Computed values

crystal	symmetry	theory	result
UNBr	P4/nmm, no. 129	r2SCAN+rVV10	calculated density 9.21 g/cm^3; E_hull (compound itself excluded from the hull) -108 meV atom⁻¹; atomization energy per atom 5.93 eV per atom
SrBiO3	P21/c	r2SCAN+D3	calculated density 7.47 g/cm^3; E_hull (compound itself excluded from the hull) -12 meV atom⁻¹
Cs4SbBr	P4/mmm	r2SCAN+rVV10	calculated density 3.63 g/cm^3; E_hull (compound itself excluded from the hull) 69 meV atom⁻¹; atomization energy per atom 2.23 eV per atom
BaPdB2O5	C2	r²SCAN	calculated density 4.60 g/cm^3; E_hull (compound itself excluded from the hull) 85 meV atom⁻¹; atomization energy per atom 5.93 eV per atom